Simulation summary

formula; space group; functional; result
monoclinic P1 Rh1 Sb1; #14; r²SCAN; "crystal binding energy relative to isolated atoms 4.28 eV per atom; electronic density of states at the Fermi level N(E_F) 0.156 per eV per atom"
triclinic H1 Mo1 O6 V1; #1; r²SCAN; crystal binding energy relative to isolated atoms 5.32 eV per atom
tetragonal As2 Sr1 V2; #139; r²SCAN; crystal binding energy relative to isolated atoms 4.19 eV per atom
trigonal B10 H1 Os6 Ru2; #164; r²SCAN; "crystal binding energy relative to isolated atoms 6.87 eV per atom; electronic density of states at the Fermi level N(E_F) 0.254 per eV per atom"